Calculated properties

L12 GeMn3, strontium dissolved at low concentration
functional: r2SCAN
remark: it replaces Mn; with a chemical potential of -0.05 eV for the replaced atom
solution enthalpy referenced to the pure solute element: 3.09 eV